Computed values

With r²SCAN+rVV10, we obtain for K2HfI6 (Fm-3m) a unit cell volume of 1485 Å³ and a number of formula units Z of 4.